First-principles data

HSE06 run on CuInTe2(001)/InGaSb2(001) [zincblende (100)] interface, coincidence cell 3 (remark: not checked against measurements) finished: hole barrier from CuInTe2 into InGaSb2 = -0.05 eV, electron barrier from InGaSb2 into CuInTe2 = 0.67 eV
r²SCAN+rVV10 with HSE06 band edges run on P63mc ZnO(10-10) on Pmn21 Cu2HgSiS4(110) finished: hole barrier from ZnO into Cu2HgSiS4 = -1.36 eV, electron barrier from Cu2HgSiS4 into ZnO = -0.482 eV